First-principles data

W3B2 (#71) was studied in DFT (r2SCAN), where its shortest B–B bond length equals 1.74 Å and its W–B nearest-neighbor distance equals 2.23 Å.